trigonal Rb₃GdB₂O₆ (P3̄m1, trigonal); DFT (r2SCAN); bulk/shear modulus ratio 2.61; longitudinal wave speed cL 4.07 km s⁻¹; transverse sound velocity 2.05 km s⁻¹; mean sound velocity vm 2.29 km s⁻¹; Debye temperature 269 K; minimum lattice thermal conductivity κ_min 0.70 W/(m·K)
monoclinic Pd₂Co₂ZrHf₂As₄ (Pm, monoclinic); DFT (r2SCAN) (remark: metallic, and in good metals electrons carry most of the heat); bulk/shear modulus ratio 2.31; longitudinal wave speed cL 4.83 km s⁻¹; transverse sound velocity 2.53 km s⁻¹; mean sound velocity vm 2.83 km s⁻¹; Debye temperature 329 K; minimum lattice thermal conductivity κ_min 0.84 W/(m·K)
triclinic Cr₃SbP₆O₂₄ (P1, triclinic); r2SCAN+U; bulk/shear modulus ratio 1.39; longitudinal wave speed cL 6.22 km s⁻¹; transverse sound velocity 3.77 km s⁻¹; mean sound velocity vm 4.17 km s⁻¹; Debye temperature 535 K; minimum lattice thermal conductivity κ_min 1.4 W/(m·K)
IrPt2Ga8 (C2/m); DFT (r2SCAN) (remark: metallic, and in good metals electrons carry most of the heat); bulk/shear modulus ratio 2.35; longitudinal wave speed cL 4.10 km s⁻¹; transverse sound velocity 2.14 km s⁻¹; mean sound velocity vm 2.39 km s⁻¹; Debye temperature 280 K; minimum lattice thermal conductivity κ_min 0.72 W/(m·K)
LiPN2 (I-42d); DFT (r2SCAN); bulk/shear modulus ratio 1.36; longitudinal wave speed cL 9.90 km s⁻¹; transverse sound velocity 6.03 km s⁻¹; mean sound velocity vm 6.67 km s⁻¹; Debye temperature 944 K; minimum lattice thermal conductivity κ_min 2.8 W/(m·K)
monoclinic C₂H₂N₈O₃Pb (C2/c, monoclinic); r2SCAN+rVV10; bulk/shear modulus ratio 2.24; longitudinal wave speed cL 4.47 km s⁻¹; transverse sound velocity 2.37 km s⁻¹; mean sound velocity vm 2.65 km s⁻¹; Debye temperature 361 K; minimum lattice thermal conductivity κ_min 1.1 W/(m·K)
trigonal lithium hexathiohypodiphosphate (P3̄m1, trigonal); DFT (r2SCAN); bulk/shear modulus ratio 1.39; longitudinal wave speed cL 5.78 km s⁻¹; transverse sound velocity 3.50 km s⁻¹; mean sound velocity vm 3.87 km s⁻¹; Debye temperature 443 K; minimum lattice thermal conductivity κ_min 1.0 W/(m·K)
orthorhombic CuLaCaS₃ (Pnma, orthorhombic); DFT (r2SCAN); bulk/shear modulus ratio 1.98; longitudinal wave speed cL 5.14 km s⁻¹; transverse sound velocity 2.83 km s⁻¹; mean sound velocity vm 3.15 km s⁻¹; Debye temperature 339 K; minimum lattice thermal conductivity κ_min 0.78 W/(m·K)
triclinic NaPrSe₂O₈ (P1̄, triclinic); DFT (r2SCAN); bulk/shear modulus ratio 2.33; longitudinal wave speed cL 4.52 km s⁻¹; transverse sound velocity 2.36 km s⁻¹; mean sound velocity vm 2.64 km s⁻¹; Debye temperature 324 K; minimum lattice thermal conductivity κ_min 0.87 W/(m·K)
MnRuIr4 (Pmmm); DFT (r2SCAN) (remark: metallic, and in good metals electrons carry most of the heat); bulk/shear modulus ratio 1.62; longitudinal wave speed cL 5.51 km s⁻¹; transverse sound velocity 3.21 km s⁻¹; mean sound velocity vm 3.56 km s⁻¹; Debye temperature 440 K; minimum lattice thermal conductivity κ_min 1.1 W/(m·K)
Ca8In2Sn (C2/m); DFT (r2SCAN) (remark: metallic, and in good metals electrons carry most of the heat); bulk/shear modulus ratio 1.55; longitudinal wave speed cL 4.11 km s⁻¹; transverse sound velocity 2.42 km s⁻¹; mean sound velocity vm 2.68 km s⁻¹; Debye temperature 248 K; minimum lattice thermal conductivity κ_min 0.48 W/(m·K)
monoclinic InSrF₅ (C2/c, monoclinic); DFT (r2SCAN); bulk/shear modulus ratio 2.38; longitudinal wave speed cL 5.16 km s⁻¹; transverse sound velocity 2.68 km s⁻¹; mean sound velocity vm 2.99 km s⁻¹; Debye temperature 382 K; minimum lattice thermal conductivity κ_min 1.1 W/(m·K)
monoclinic Al₄Zn₃Ag (C2/m, monoclinic); DFT (r2SCAN) (remark: metallic, and in good metals electrons carry most of the heat); bulk/shear modulus ratio 3.45; longitudinal wave speed cL 4.79 km s⁻¹; transverse sound velocity 2.19 km s⁻¹; mean sound velocity vm 2.47 km s⁻¹; Debye temperature 295 K; minimum lattice thermal conductivity κ_min 0.82 W/(m·K)
monoclinic sodium bisulfate (P2₁/c, monoclinic); DFT (r2SCAN); bulk/shear modulus ratio 1.99; longitudinal wave speed cL 4.63 km s⁻¹; transverse sound velocity 2.54 km s⁻¹; mean sound velocity vm 2.83 km s⁻¹; Debye temperature 370 K; minimum lattice thermal conductivity κ_min 1.0 W/(m·K)
La4RhO7 (C2/m); DFT (r2SCAN); bulk/shear modulus ratio 2.39; longitudinal wave speed cL 5.35 km s⁻¹; transverse sound velocity 2.77 km s⁻¹; mean sound velocity vm 3.11 km s⁻¹; Debye temperature 371 K; minimum lattice thermal conductivity κ_min 0.98 W/(m·K)
tetragonal Ru₂La₃B₂N₃ (I4/mmm, tetragonal); DFT (r2SCAN) (remark: metallic, and in good metals electrons carry most of the heat); bulk/shear modulus ratio 2.54; longitudinal wave speed cL 5.80 km s⁻¹; transverse sound velocity 2.95 km s⁻¹; mean sound velocity vm 3.30 km s⁻¹; Debye temperature 400 K; minimum lattice thermal conductivity κ_min 1.1 W/(m·K)
LaMn4Si2 (Cmmm); DFT (r2SCAN) (remark: metallic, and in good metals electrons carry most of the heat); bulk/shear modulus ratio 1.25; longitudinal wave speed cL 5.53 km s⁻¹; transverse sound velocity 3.44 km s⁻¹; mean sound velocity vm 3.79 km s⁻¹; Debye temperature 433 K; minimum lattice thermal conductivity κ_min 1.0 W/(m·K)
CaPt2Au4 (I4/mmm); DFT (r2SCAN) (remark: metallic, and in good metals electrons carry most of the heat); bulk/shear modulus ratio 3.94; longitudinal wave speed cL 3.53 km s⁻¹; transverse sound velocity 1.54 km s⁻¹; mean sound velocity vm 1.74 km s⁻¹; Debye temperature 195 K; minimum lattice thermal conductivity κ_min 0.52 W/(m·K)
tetragonal MnMgSe₂ (P4̄m2, tetragonal); r2SCAN+rVV10; bulk/shear modulus ratio 3.33; longitudinal wave speed cL 4.35 km s⁻¹; transverse sound velocity 2.01 km s⁻¹; mean sound velocity vm 2.27 km s⁻¹; Debye temperature 230 K; minimum lattice thermal conductivity κ_min 0.54 W/(m·K)
rhombohedral copper(II) phosphate (R3, rhombohedral); DFT (r2SCAN); bulk/shear modulus ratio 1.90; longitudinal wave speed cL 5.15 km s⁻¹; transverse sound velocity 2.87 km s⁻¹; mean sound velocity vm 3.19 km s⁻¹; Debye temperature 417 K; minimum lattice thermal conductivity κ_min 1.2 W/(m·K)
hexagonal Zn₆La₂Si₃ (P6̄2m, hexagonal); DFT (r2SCAN) (remark: metallic, and in good metals electrons carry most of the heat); bulk/shear modulus ratio 1.39; longitudinal wave speed cL 5.26 km s⁻¹; transverse sound velocity 3.19 km s⁻¹; mean sound velocity vm 3.52 km s⁻¹; Debye temperature 396 K; minimum lattice thermal conductivity κ_min 0.92 W/(m·K)
tetragonal PtCoFe₂ (P4/mmm, tetragonal); DFT (r2SCAN) (remark: metallic, and in good metals electrons carry most of the heat); bulk/shear modulus ratio 2.42; longitudinal wave speed cL 5.17 km s⁻¹; transverse sound velocity 2.67 km s⁻¹; mean sound velocity vm 2.99 km s⁻¹; Debye temperature 381 K; minimum lattice thermal conductivity κ_min 1.1 W/(m·K)
Pd5GeSi (P4/mmm); DFT (r2SCAN) (remark: metallic, and in good metals electrons carry most of the heat); bulk/shear modulus ratio 2.63; longitudinal wave speed cL 5.17 km s⁻¹; transverse sound velocity 2.59 km s⁻¹; mean sound velocity vm 2.91 km s⁻¹; Debye temperature 351 K; minimum lattice thermal conductivity κ_min 0.95 W/(m·K)